DFT results

rhombohedral Ga2S3 in R-3m, #166 by r2SCAN and r2SCAN+rVV10 (remark: has imaginary modes) → ion-clamped dielectric constant 8.37, n 2.89, Δn 0.366, below-gap reflectance 0.237, αel 16.0 Å³ per formula unit, highest polar longitudinal optical phonon frequency 351 cm-1; vs measured: Ga2S3 (β, monoclinic, Cc): size of the birefringence = 0.0239 (single crystal); Ga2S3 (γ, F-43m): electronic permittivity = 5.8 (298 K, infrared reflectivity), zone-centre LO phonon = 10.8 THz, or 360 cm⁻¹ (298 K, infrared reflectivity)
rhombohedral CsBrF6 in R-3, #148 by r²SCAN → ion-clamped dielectric constant 2.37, ε_ion 4.04, n 1.54, Δn 0.019, below-gap reflectance 0.045, αel 10.8 Å³ per formula unit
orthorhombic Sr3SbP in Pnma, #62 by HSE → ion-clamped dielectric constant 7.00, n 2.65, Δn 0.060, below-gap reflectance 0.204, αel 28.7 Å³ per formula unit
Ca3Cu2O5 in Immm by PBEsol+U → ion-clamped dielectric constant 6.96, ε_ion 9.52, n 2.64, Δn 1.180, below-gap reflectance 0.203, αel 19.1 Å³ per formula unit
rhombohedral HoNaS2 in R-3m, #166 by HSE → ion-clamped dielectric constant 4.65, n 2.16, Δn 0.242, below-gap reflectance 0.134, αel 11.7 Å³ per formula unit
BaSnO2 in P21/c by r²SCAN → ion-clamped dielectric constant 5.07, ε_ion 11.6, n 2.25, Δn 0.112, below-gap reflectance 0.148, αel 10.9 Å³ per formula unit
rhombohedral Na2SnO6H6 in R-3, #148 by r2SCAN and r2SCAN+rVV10 (remark: has imaginary modes) → ion-clamped dielectric constant 2.55, n 1.60, Δn 0.006, below-gap reflectance 0.053, αel 11.3 Å³ per formula unit, highest polar longitudinal optical phonon frequency 3773 cm-1; vs measured: refractive index = 1.582 (hexagonal, single crystal, at 589 nm, along c)
Mn3TiO8 in P63mc by HSE → ion-clamped dielectric constant 6.27, n 2.50, Δn 0.305, below-gap reflectance 0.184, αel 19.0 Å³ per formula unit